Simulation summary

HSE run on CrB-type molybdenum monoboride, ε_biax = +1.2% in the (100) plane finished: lowest optical-branch frequency at the BZ center (negative for an imaginary mode) = 202.5 cm^-1
r²SCAN run on crystalline MoPt on an a-ZrO2 substrate, with 2 interfacial O atoms per nm² (remark: a learned potential made the glass) finished: work function of the separated electrode = 5.428 eV, unrelaxed work of separation = 3.540 J m-2
r2SCAN+rVV10 and r2SCAN run on Ba2MgP2 (space group No. 36) finished: Frohlich constant for electrons = 1.01, electron polaron binding energy Ep = 33 meV, electron-polaron mass m_pol = 0.57 m0, valence-band Fröhlich constant = 1.20, hole polaron stabilization energy = 39 meV, hole-polaron mass m_pol = 0.81 m0
r2SCAN+rVV10 shifted to the HSE06 gap run on NbHTeS (space group No. 160) finished: long-wavelength refractive index = 3.48, high-frequency dielectric constant ε∞ = 12.1, refractive index n (λ = 589 nm) = 4.08, zero-frequency electronic birefringence Δn(0) = 0.410, birefringence at a wavelength of 589 nm = 0.660, threshold energy for direct absorption of 1 per micrometer = 2.50 eV